First-principles data

Na4KI5 (space group Immm) was studied in DFT (LDA), where its calculated band gap equals 3.25 eV.